Calculated properties

Crystal & Symmetry & Functional & Result \\
\hline
Au$_{4}$Sn$_{2}$BiSb & I4/mmm, tetragonal & DFT (r2SCAN) & energy above the hull (EAH) 42 meV/atom; cohesive energy E$_{c}$ 3.17 eV atom⁻¹; DOS at E$_{F}$ 0.46 per eV per atom; γ$_{bare}$ 8.72 mJ/(mol K²); mass density 11.86 g cm⁻³; ΔE$_{f}$ with SOC -0.020 eV atom⁻¹ \\
Sr$_{2}$ZnBi$_{2}$ & Ibam, orthorhombic & r2SCAN+rVV10 & energy above the hull (EAH) 0.0 meV/atom; cohesive energy E$_{c}$ 2.99 eV atom⁻¹; DOS at E$_{F}$ 0.03 per eV per atom; γ$_{bare}$ 0.30 mJ/(mol K²); mass density 6.60 g cm⁻³; ΔE$_{f}$ with SOC -0.841 eV atom⁻¹ \\
BaCa$_{5}$Ag$_{6}$ & Cmmm, orthorhombic & DFT (r2SCAN) & energy above the hull (EAH) 51 meV/atom; cohesive energy E$_{c}$ 2.72 eV atom⁻¹; DOS at E$_{F}$ 0.74 per eV per atom; γ$_{bare}$ 20.9 mJ/(mol K²); mass density 5.14 g cm⁻³ \\
PaGe$_{3}$ & Pm$\bar{3}$m, cubic & DFT (r2SCAN) & energy above the hull (EAH) 0.0 meV/atom; cohesive energy E$_{c}$ 4.91 eV atom⁻¹; DOS at E$_{F}$ 0.64 per eV per atom; γ$_{bare}$ 6.00 mJ/(mol K²); mass density 9.68 g cm⁻³; ΔE$_{f}$ with SOC -0.413 eV atom⁻¹ \\
Y$_{3}$AuS & Pnma, orthorhombic & r2SCAN+rVV10 & energy above the hull (EAH) 37 meV/atom; cohesive energy E$_{c}$ 5.30 eV atom⁻¹; DOS at E$_{F}$ 0.43 per eV per atom; γ$_{bare}$ 5.05 mJ/(mol K²); mass density 6.63 g cm⁻³; ΔE$_{f}$ with SOC -1.332 eV atom⁻¹ \\
TiV$_{3}$Al$_{2}$ & P4/nmm, tetragonal & DFT (r2SCAN) & energy above the hull (EAH) 85 meV/atom; cohesive energy E$_{c}$ 4.56 eV atom⁻¹; DOS at E$_{F}$ 0.52 per eV per atom; γ$_{bare}$ 7.38 mJ/(mol K²); mass density 4.67 g cm⁻³ \\
ScRuSn & I4/mmm, tetragonal & DFT (r2SCAN) & energy above the hull (EAH) 0.0 meV/atom; cohesive energy E$_{c}$ 5.19 eV atom⁻¹; DOS at E$_{F}$ 0.27 per eV per atom; γ$_{bare}$ 1.89 mJ/(mol K²); mass density 7.20 g cm⁻³; ΔE$_{f}$ with SOC -0.657 eV atom⁻¹ \\
Ba$_{3}$Sn$_{2}$N$_{2}$ & P2$_{1}$/m, monoclinic & r2SCAN+rVV10 & energy above the hull (EAH) 72 meV/atom; cohesive energy E$_{c}$ 4.06 eV atom⁻¹; DOS at E$_{F}$ 0.18 per eV per atom; γ$_{bare}$ 2.94 mJ/(mol K²); mass density 5.62 g cm⁻³; ΔE$_{f}$ with SOC -0.751 eV atom⁻¹ \\
Rh$_{2}$Al & Cmcm, orthorhombic & DFT (r2SCAN) & energy above the hull (EAH) 78 meV/atom; cohesive energy E$_{c}$ 5.52 eV atom⁻¹; DOS at E$_{F}$ 0.66 per eV per atom; γ$_{bare}$ 4.68 mJ/(mol K²); mass density 9.55 g cm⁻³ \\
ZrTi$_{2}$PdN & P4/mmm, tetragonal & DFT (r2SCAN) & energy above the hull (EAH) 75 meV/atom; cohesive energy E$_{c}$ 5.86 eV atom⁻¹; DOS at E$_{F}$ 0.60 per eV per atom; γ$_{bare}$ 7.05 mJ/(mol K²); mass density 6.84 g cm⁻³ \\
Sr$_{4}$Al$_{5}$ & P6$_{3}$/mmc, hexagonal & DFT (r2SCAN) & energy above the hull (EAH) 0.0 meV/atom; cohesive energy E$_{c}$ 3.08 eV atom⁻¹; DOS at E$_{F}$ 0.50 per eV per atom; γ$_{bare}$ 10.62 mJ/(mol K²); mass density 3.12 g cm⁻³ \\
Y$_{3}$ZnC & Pm$\bar{3}$m, cubic & DFT (r2SCAN) & energy above the hull (EAH) 59 meV/atom; cohesive energy E$_{c}$ 4.64 eV atom⁻¹; DOS at E$_{F}$ 0.47 per eV per atom; γ$_{bare}$ 5.55 mJ/(mol K²); mass density 4.91 g cm⁻³ \\
Ni$_{4}$RuAl$_{5}$ & P4/mmm, tetragonal & DFT (r2SCAN) & energy above the hull (EAH) 27 meV/atom; cohesive energy E$_{c}$ 4.98 eV atom⁻¹; DOS at E$_{F}$ 0.45 per eV per atom; γ$_{bare}$ 10.6 mJ/(mol K²); mass density 6.46 g cm⁻³ \\
SrLa$_{7}$Cu$_{4}$Sn$_{4}$O$_{24}$ & Pm, monoclinic & DFT (r2SCAN) & energy above the hull (EAH) 27 meV/atom; cohesive energy E$_{c}$ 5.69 eV atom⁻¹; DOS at E$_{F}$ 0.19 per eV per atom; γ$_{bare}$ 18.0 mJ/(mol K²); mass density 7.01 g cm⁻³; ΔE$_{f}$ with SOC -2.540 eV atom⁻¹ \\
Sr$_{2}$NiAu$_{3}$Sn$_{4}$ & P$\bar{4}$m2, tetragonal & DFT (r2SCAN) & energy above the hull (EAH) 63 meV/atom; cohesive energy E$_{c}$ 3.67 eV atom⁻¹; DOS at E$_{F}$ 0.49 per eV per atom; γ$_{bare}$ 11.5 mJ/(mol K²); mass density 8.93 g cm⁻³; ΔE$_{f}$ with SOC -0.527 eV atom⁻¹ \\
Ba$_{5}$Au$_{3}$ & C2/m, monoclinic & DFT (r2SCAN) & energy above the hull (EAH) 25 meV/atom; cohesive energy E$_{c}$ 3.15 eV atom⁻¹; DOS at E$_{F}$ 0.90 per eV per atom; γ$_{bare}$ 17.04 mJ/(mol K²); mass density 6.76 g cm⁻³; ΔE$_{f}$ with SOC -0.600 eV atom⁻¹ \\